Crystal, Symmetry, Theory, Real relative permittivity (n² − k²) at 633 nm, Imaginary part of the dielectric constant at a wavelength of 633 nm
VCuGe2, P4/nmm, DFT (r2SCAN), 8.7, 29
CaFeRuSi2, I-4m2, DFT (r2SCAN), 3.9, 19
Nb2Rh3Pt, Cmmm, DFT (r2SCAN), 3.0, 40
Sc2SbS, Pnma, DFT (r2SCAN), 5.9, 8.2